First-principles data

- Ni0.375Mg0.625MoO4 [P2/c], random-alloy phase: r2SCAN+U interaction parameter 0.021 eV per shared site, density 5.06 g/cm³, volume above Vegard's law 0.0 %